crystal	space group	system	functional	remark	work function [eV]
orthorhombic NbNiTe5 (041) surface	Cmcm, #63	outermost layer Te (out of NiTe2), subsurface Te, a half layer of Te, Ni, a half layer of Te and Te	r2SCAN+rVV10	-	4.8
tetragonal Y4ScRh5 (001) surface	P4/mmm, #123	outermost layer a half layer of Rh, subsurface Y, Rh, Y, Rh and Sc	DFT (r2SCAN)	-	3.7
FeNi7	Fm-3m	(110) surface	DFT (r2SCAN)	-	4.5
orthorhombic TiW (100) surface	Amm2, #38	outermost layer Ti3W, subsurface TiW3	DFT (r2SCAN)	-	4.5
monoclinic Ca4Fe9O17 (110) surface	C2, #5	outermost layer 2 O, subsurface Fe	DFT (r2SCAN)	-	4.6
tetragonal SrCu2GeSi (001) surface	I4mm, #107	outermost layer Sr, subsurface Si	DFT (r2SCAN)	-	2.5
TaNiIr	Pnma	(101) surface, no spin	DFT (r2SCAN)	-	4.5
rhombohedral Ti4CN3 (01-15) surface	R-3m, #166	outermost layer Ti, subsurface N, Ti and C	DFT (r2SCAN)	-	3.3
tetragonal HfZrAu (001) surface	I4mm, #107	outermost layer a half layer of Au, subsurface Zr	DFT (r2SCAN)	-	4.4
cubic Ag2Zn2F7 (100) surface	Fd-3m, #227	outermost layer 3 F (out of 5 F), subsurface F	DFT (r2SCAN)	-	7.6
orthorhombic MoCoGe (001) surface	Pnma, #62	film 3.5 angstroms in thickness	DFT (PBEsol)	-	4.5
cubic WMn2Ga (110) surface	Fm-3m, #225	film 4.1 angstroms in thickness	hybrid DFT (HSE06)	doubtful	4.7